formula & symmetry & system & functional & remark & result \\
\hline
MgCoGa$_4$ & Pmma, orthorhombic & - & r²SCAN & - & elastic shear modulus 46.4 GPa; tensile modulus 119 GPa; Poisson's ratio σ 0.28; calculated density 6.35 g/cm^3; bulk modulus B 91.9 GPa; universal elastic anisotropy (A$_U$) 0.25 \\
Co$_3$Rh$_4$O$_{12}$ & Im-3, cubic & - & r²SCAN+U & - & magnetization 0.059 T; electron spin polarisation at ε$_F$ -95 % \\
ZnTa$_2$O$_6$ & P4$_2$/mnm, tetragonal & holes in the valence band & r²SCAN with spin–orbit coupling & - & S (300 K, doping 1e+18 cm⁻³) 584 uV/K; S (300 K, doping 1e+19 cm⁻³) 387 uV/K; S (300 K, doping 1e+20 cm⁻³) 200 uV/K; S (300 K, doping 1e+21 cm⁻³) 80 uV/K \\
Ca$_2$ZnFeSi$_4$O$_{12}$ & C2, monoclinic & - & r²SCAN+U & - & elastic constant C$_{46}$ -0.5 GPa \\
Sc$_3$Pd$_2$AuIn$_3$ & P-62m, hexagonal & - & r²SCAN & - & partial DOS of Sc 3d states at E$_F$ per eV and Sc atom 0.71; partial DOS of Pd 4d states at E$_F$ per eV and Pd atom 0.10; partial DOS of Au 5d states at E$_F$ per eV and Au atom 0.041; partial DOS of In 5s states at E$_F$ per eV and In atom 0.013; partial DOS of In 5p states at E$_F$ per eV and In atom 0.30 \\
AuRhTe$_4$(100) surface & C2/m, monoclinic & - & r²SCAN+rVV10 & - & E$_{vac}$ − E$_F$ 5.09 eV \\
Mn3OF5 & P-1 & - & r²SCAN+U & - & on-site magnetic moment m_O -0.07 Bohr magnetons \\
Rh$_2$IrGe$_4$ & C2/m, monoclinic & - & r²SCAN & - & elastic constant C$_{46}$ -0.8 GPa \\
LiAm$_2$O$_3$ & Immm, orthorhombic & - & r²SCAN & - & CIE 1976 lightness 47; CIE a* 5; CIE b* 11 \\
KO2 & P21/c & - & r²SCAN & - & bulk modulus B 26.8 GPa \\
Ca10Si6F & I-42m & - & r²SCAN & metallic, and in good metals electrons carry most of the heat & B/G 1.66; longitudinal speed of sound 6.05 km s⁻¹; transverse acoustic velocity 3.50 km s⁻¹; average sound velocity 3.89 km s⁻¹; Debye temperature (Θ$_D$) 395 K; κ$_L$,min 0.85 W/m-K \\
NiSn2F6 & P-3 & - & r²SCAN+U+rVV10 & - & energy above the hull (EAH) 95 meV atom⁻¹; calculated density 5.44 g/cm^3; formation energy E$_f$ calculated with spin–orbit coupling (SOC) -2.279 eV per atom \\
BaZrMoN$_4$ & P2$_1$/m, monoclinic & - & r²SCAN & - & elastic constant C$_{46}$ -10.2 GPa \\
Sr$_3$C$_3$Te & P-6m2, hexagonal & - & r²SCAN & - & electronic dielectric constant 5.40; ε$_{ion}$ 10.1; refractive index n 2.32; birefringence δ 0.396; sub-gap reflectivity R 0.159; electronic polarizability 24.1 Å³ per formula unit \\
Cu5Ga & P-62m & - & r²SCAN & - & bulk elastic modulus 155 GPa \\
ScFe$_6$Al$_6$ & Immm, orthorhombic & - & r²SCAN & - & EFG tensor eigenvalue V$_{zz}$ for Sc -0.99 ×10²¹ V/m²; quadrupole asymmetry parameter for scandium 0.47; absolute value of eQV_zz/h at the scandium nucleus 5.28 MHz; highest Sc NQR frequency 1.11 MHz \\
ZrVCu$_2$Ge$_4$ & P4mm, tetragonal & - & r²SCAN & - & bulk elastic modulus 133 GPa \\
KLi$_4$Ba$_3$H$_{11}$ & P2$_1$2$_1$2$_1$, orthorhombic & - & r²SCAN & - & bulk elastic modulus 32 GPa \\
Fe$_2$AlB$_2$ & Cmmm, orthorhombic & at 600 K & r²SCAN & - & size of cubic forces relative to harmonic forces in per cent for classical thermal motion 19; percent 4-phonon contribution to τ⁻¹ of heat-carrying phonons 8; Wigner coherence term as a percentage of total κ$_L$ 1 \\
FeV$_3$O$_8$ & P-1, triclinic & - & r²SCAN+U & - & enthalpy of formation -2.25 eV per atom \\
zinc blende GaAs & F-43m, cubic & boron-zinc pair (BGa–ZnGa) & r²SCAN & - & binding energy (B$_\text{Ga}^{0}$ + Zn$_\text{Ga}^{1-}$ → (B$_\text{Ga}$-Zn$_\text{Ga}$)$^{1-}$, isolated defects minus complex) 0.02 eV \\
M-YTaO$_4$ & - & substitutional sodium impurity at the yttrium site (NaY), 1 in 4 & r²SCAN & - & cell length a 6.999 Å; lattice parameter b 10.95 Å; unit-cell parameter c 5.063 Å; mean dopant-site bond length (CN = 8) 2.488 Å; relative change in mean atomic volume 1.293 % \\
CrMnRuSi & Imm2 & - & r²SCAN & - & crystal binding energy relative to isolated atoms 4.69 eV per atom; calculated density 7.60 g/cm^3 \\
Mg$_2$Co$_3$Ga & R-3m, rhombohedral & - & r²SCAN & - & magnetization 0.59 T; electron spin polarisation at ε$_F$ -27 % \\
CsMgBeF$_5$ & P1, triclinic & - & r²SCAN & - & electron effective mass 0.59 m0 \\
La$_2$Pt$_4$InSn & P-3m1, trigonal & - & r²SCAN & - & bulk elastic modulus 108 GPa \\
CdZn$_2$(BO$_3$)$_2$ & P1, triclinic & - & r²SCAN & - & ΔE(VB1–VB2) 0.21 eV \\
Cd$_3$Mo electrode on amorphous Al$_2$O$_3$ & - & - & r²SCAN & a learned potential made the glass & Φ$_m$ of the separated electrode 3.813 eV; rigid work of separation 0.745 J/m2 \\
Li6NICl2 & C2/m & - & r²SCAN shifted to the HSE06 gap & - & index of refraction at 589 nm for light polarized 23° from the c-axis 1.82; refractive index n$_b$ at 589 nm 1.87; n(589 nm) at 13° from the a axis 1.88 \\
RuIrZnGe & F-43m & - & r²SCAN & - & D(E$_F$) 0.26 per eV per atom \\
bilayer with In2Se3-tet on top of GeS & - & - & r²SCAN+rVV10 with HSE06 band edges & - & ΔE$_c$ (In$_2$Se$_3$-tet relative to GeS) -0.894 eV \\
Ca3TeO6 & P21/c & Te on Ca's site, site 2a at 0 0 0, in the growth that favours it most & r²SCAN with HSE06 band edges & further charges may be stable & E$_{form}$ (E$_F$ at midgap) 2.21 eV \\